Formula & Symmetry & System & Method & Result & measured \\
\hline
rhombohedral CuNO3 & R-3c, No. 167 & - & vdW-DF2 & lowest optical phonon at the zone centre (negative if imaginary) 93.07 cm⁻¹ & - \\
orthorhombic Mn2O4Si & Fddd, No. 70 & - & r²SCAN & bulk modulus 133 GPa & Mn2O4Si (Pnma): bulk modulus = 129 GPa \\
C6H6KLiO7 & P-1 & - & HSE06 & theoretical least direct gap 6.32 eV; theoretical band gap with spin-orbit coupling 6.29 eV & - \\
3C-AlN & - & at 300 K & r²SCAN & frequency below which heat is carried (50%) 233 cm-1; frequency below which heat is carried (90%) 402 cm-1 & - \\